We ran r2SCAN with HSE06 band edges on crystalline Al3Re on amorphous ZrO2 (remark: a learned potential made the glass; doubtful) and found that its Schottky barrier to the valence band is 4.04 eV.

We ran r2SCAN with HSE06 band edges on crystalline Tc on amorphous ZrO2 with 7 O/nm² between them (remark: a learned potential made the glass; doubtful) and found that its Schottky barrier to the valence band is 3.048 eV.

We ran r2SCAN with HSE06 band edges on a HfPd gate electrode on a-Al₂O₃ (remark: a learned potential made the glass; doubtful) and found that its Schottky barrier to the valence band is 4.559 eV.

We ran r2SCAN with HSE06 band edges on a crystalline AlTi gate electrode on a-HfO₂, interfacial oxygen 4.5 nm⁻² (remark: a learned potential made the glass; doubtful) and found that its Schottky barrier to the valence band is 4.137 eV.